DFT results

r2SCAN+U+rVV10 gives KPbCo2Br8 (R-3) a DOS at E_F with SOC of 0.64 per eV per atom. r2SCAN+rVV10 predicts that K2Se2 (potassium diselenide) (P-62m) (remark: without LO-TO splitting) has a highest phonon wavenumber at q = 0 (without LO–TO splitting) of 268 cm-1. r2SCAN predicts that Ta2NbMo (P4/mmm) has a reflectance at a wavelength of 450 nm of 51 %, a reflectance at a wavelength of 550 nm of 50 %, a reflectance at a wavelength of 633 nm of 55 % and a reflectance at a wavelength of 650 nm of 56 %. SCAN+rVV10 gives NiPt3Si8 (Pm-3m) a reflectance (589 nm) of 39.38 %, a refractive index at 193 nm of 2.122 and an imaginary refractive index (193 nm) of 2.051. HSE06 predicts that C4H16N10O6S (P-1) has a calculated direct gap E_g^dir of 5.24 eV and a calculated E_g (with SOC) of 5.19 eV. PBEsol predicts that substitutional vanadium on the Mo site in Ta2WMo (Fm-3m) (site fraction 1/8) has a substitutional energy of 0.37 eV. HSE06 with spin–orbit coupling gives electrons in Tl2HgSnSe4 (I-42m) a S (900 K, doping 1e+18 cm⁻³) of -584 μV K⁻¹, a S (900 K, doping 1e+19 cm⁻³) of -428 μV K⁻¹, a S (900 K, doping 1e+20 cm⁻³) of -244 μV K⁻¹ and a S (900 K, doping 1e+21 cm⁻³) of -82 μV K⁻¹. rVV10 predicts that Sb6S3Se2Te4 (Cm) (at a pressure of 4.5 GPa) (remark: without LO-TO splitting) has a highest phonon wavenumber at q = 0 (without LO–TO splitting) of 242 cm-1. r2SCAN+U predicts that Sr2CoO3Cl (P21/m) has an electron DOS mass m_de of 8.9 m0, an effective conduction band density of states (300 K) of 6.7e+20 per cm³, an energy difference from the first conduction band to the next with the same spin of 0.02 eV, a m_h of 1.9 m0, a hole density-of-states effective mass of 4.4 m0 and a valence-band effective DOS at 300 K of 2.3e+20 per cm³. r2SCAN shifted to the HSE06 gap gives Sc2OSe2 (C2/m) a calculated E_onset − E_g of 0.62 eV, a threshold energy for direct absorption of 10 per micrometer of 3.12 eV, an α at 589 nm (direct transitions only) of 0.00 per μm and a photovoltaic efficiency limit of a 0.5 μm film from direct optical transitions of 7.8 %. r2SCAN predicts that Rb2AuCuTe2 (C2/m) (remark: without LO-TO splitting) has a highest phonon wavenumber at q = 0 (without LO–TO splitting) of 266 cm-1. r2SCAN predicts that HfZr2RhAu2Al3 (Amm2) has a Hf-5d N(E_F) per eV per Hf atom of 0.69, a Zr-4d N(E_F) per eV per Zr atom of 0.73, a Rh-4d N(E_F) per eV per Rh atom of 0.27, an Au-5d N(E_F) per eV per Au atom of 0.11 and an Al-3p N(E_F) per eV per Al atom of 0.25. r2SCAN predicts that TaNi3Pd2 (Cmmm) has a shear modulus of elasticity of 87.0 GPa, a Young's modulus E of 230 GPa, a Poisson coefficient of 0.32, a density ρ of 12.1 g/cm³, a bulk modulus of 216 GPa and an A_U of 0.54. r2SCAN gives Ni15Cu4Zn (P4/mmm) an atomic volume of 10.8 Å3/atom. r2SCAN gives a-Al0.56Sr0.27Si0.17O1.45 (remark: a learned potential made the glass) a dielectric constant κ (static) of 8.865. r2SCAN predicts that SrPdCuSb2 (P4/nmm) has an interband contribution to ε_2 at 3 eV of 12 and an interband contribution to ε_2 at 5 eV of 8.0.